Formula & Space group & Theory & Result \\
\hline
cubic SrF₂ & - & r2SCAN+D3 & unit-cell volume 192.4 Å³; number of formula units Z 4; volume per atom 16.03 Å³ \\
Ge2STe & P4/mmm & r²SCAN & cell volume V 93.84 Å³; number of formula units Z 1; volume per atom 23.46 Å³ \\